First-principles data

| compound | space group | theory | result |
|---|---|---|---|
| Ta2IrAl | Pmmm | PET-OMat-S (machine-learned potential) | unit cell volume 65.18 Å³; number of atoms in the cell 4; volume per atom 16.29 Å³ |
| SrV2(PO4)2·2H2O | #12 | r²SCAN+U | unit cell volume 377.3 Å³; number of atoms in the cell 38 |
| NaBe4As3 | P4/mmm | GAM | unit cell volume (Z = 1) 133.1 Å³ |
| ThAu2Si2 | I4/mmm | r2SCAN meta-GGA | unit cell volume 191.5 Å³; number of formula units Z 2 |
| In3SbTe2 (IST) | #71 | r2SCAN meta-GGA | unit cell volume (12 atoms) 352.4 Å³ |
| Pb2Hg2SeTe3 | #166 | r2SCAN meta-GGA | unit cell volume (hexagonal axes) 724.1 Å³; number of atoms in the cell 24 |
| In2AlAsSb2 | #44 | DFT (PBE) | unit cell volume (Z = 2) 380.8 Å³; volume per atom 31.73 Å³ |
| LaPd5Al4 | #123 | r2SCAN meta-GGA | unit cell volume (10 atoms) 159.0 Å³ |
| Hf4PdHg | P4/mmm | HSE06 hybrid DFT | unit cell volume 123.9 Å³; number of formula units Z 1; volume per atom 20.64 Å³ |
| SrAlGe | P-6m2 | r2SCAN meta-GGA | unit cell volume 76.45 Å³; number of formula units Z 1 |
| ZrAgGa | #194 | HISS+SOC | unit cell volume (Z = 2) 109.9 Å³ |
| LaAsO4 (lanthanum arsenate) | #141 | DFT (PBEsol) | unit cell volume 355.4 Å³; number of atoms in the cell 24 |